CuN4H12I4 in C2/m by hybrid DFT (HSE06) -> largest sphere-integrated Cu moment magnitude 0.71 Bohr magnetons